{"formula": "Mn4Pd2Cu2N", "sg": "I4/mmm", "xc": "r2SCAN", "unit cell volume [Å³]": 231.7, "number of formula units Z": 2}